Simulation summary

Formula, Space group, Case, Method, Remark, Result
BaGePd, P213, -, r2SCAN, "metallic, and in good metals electrons carry most of the heat", electronic thermal conductivity at 300 K from the Wiedemann–Franz law (PBEsol) 14 W/(m K); Pugh ratio (K/G) 2.90; P-wave velocity V_P 3.69 km/s; sound velocity v_T (shear mode) 1.79 km/s; mean sound velocity v_m 2.02 km/s; Θ_D 202 K; minimum lattice thermal conductivity 0.46 W/(m K)
MgBe7S5Se3, P3m1, -, PBEsol, without LO-TO splitting, highest phonon wavenumber at q = 0 (without LO–TO splitting) 634 cm⁻¹
As4Ba4Zr, P42/nmc, calculated at 300 K, r2SCAN+rVV10, -, lattice contribution to the thermal conductivity along a within one grain of size 100 nm 0.97 W/(m K); κ_L along b in a single 100 nm grain 0.97 W/(m K); lattice thermal conductivity κ_L of an individual 100 nm crystallite along the c axis 0.87 W/(m K)
NaLi2Sb, R3m, -, MACE-MPA-0 (machine-learned potential), -, formation energy from the elements -0.51 eV/atom